compound  space group  system  theory  remark  result
rock-salt MgSe  Fm-3m  F on Se's site  DD-RSH-CAM  -  donor level (0/+1) above E_v 3.08 eV; donor level (0/+1) below E_c 0.01 eV
rutile TiO2  P42/mnm  Ga-Ga pair (Ga_Ti–Ga_Ti)  r2SCAN  sensitive to the host's soft mode; Ga_Ti–Ga_Ti can rearrange into a lower defect  transition level (−2/0) above E_v -0.44 eV
wurtzite ZnO  P63mc  N-S pair (N_O–S_O)  r2SCAN  N_O–S_O can rearrange into a lower defect  triple donor level (+2/+3) above E_v -0.71 eV; double donor level (+1/+2) above E_v -0.34 eV; donor level (0/+1) above E_v -0.11 eV; acceptor level (−1/0) above E_v 0.83 eV
Cu1 Se2 Y1  P2/m  Br-on-Se substitution (Br_Se), on the 2m position with fractional coordinates 0.25, 0, 0.67  HSE06  further charges may be stable  donor level (0/+1) above E_v 1.58 eV; donor level (0/+1) below E_c 0.02 eV
Be1 Te2 Zn1  Pmn21  Mn-on-Zn substitution (Mn_Zn)  r2SCAN+rVV10 with HSE06 band edges  -  acceptor level (−1/0) above E_v 2.52 eV; acceptor level (−1/0) below E_c 0.10 eV
Al3 Ga1 N4  Pm  vacant Ga site (Va_Ga)  r2SCAN with HSE06 band edges  further charges may be stable  acceptor level (−1/0) above E_v 2.08 eV; acceptor level (−1/0) below E_c 2.85 eV; triple acceptor level (−3/−2) above E_v 3.30 eV; triple acceptor level (−3/−2) below E_c 1.63 eV
Pa1 Rb1 S3  Pm-3m  P-on-S substitution (P_S)  r2SCAN+rVV10 with HSE06 band edges  -  acceptor level (−1/0) above E_v 0.85 eV; acceptor level (−1/0) below E_c 1.27 eV
Cd3 O5 Si1  P4/nmm  Cd self-interstitial (Cd_i)  HSE06  further charges may be stable  double donor level (+1/+2) above E_v 2.45 eV; double donor level (+1/+2) below E_c 0.07 eV; donor level (0/+1) above E_v 2.50 eV; donor level (0/+1) below E_c 0.02 eV
Ge1 Mg2 O4  Pnma  Li-on-Mg substitution (Li_Mg), Wyckoff site 4a, x = 0, y = 0, z = 0  r2SCAN with HSE06 band edges  further charges may be stable  acceptor level (−1/0) above E_v 1.78 eV; acceptor level (−1/0) below E_c 3.69 eV
Mg2ZnS3  Cc  S on Zn's site  HSE06  -  double donor level (+1/+2) above E_v 0.33 eV; double donor level (+1/+2) below E_c 3.77 eV; donor level (0/+1) above E_v 1.01 eV; donor level (0/+1) below E_c 3.09 eV; acceptor level (−1/0) above E_v 2.36 eV; acceptor level (−1/0) below E_c 1.74 eV
Al1 As3 Sr3  Cmce  vacant Al site (Va_Al)  r2SCAN+rVV10 with HSE06 band edges  further charges may be stable  transition level (+1/+3) above E_v 0.24 eV; transition level (+1/+3) below E_c 1.34 eV; transition level (−1/+1) above E_v 0.35 eV; transition level (−1/+1) below E_c 1.23 eV; double acceptor level (−2/−1) above E_v 0.55 eV; double acceptor level (−2/−1) below E_c 1.04 eV
orthorhombic antiperovskite Sr3SiO  -  F-on-O substitution (F_O)  HSE06  -  donor level (0/+1) above E_v 0.70 eV; donor level (0/+1) below E_c 0.00 eV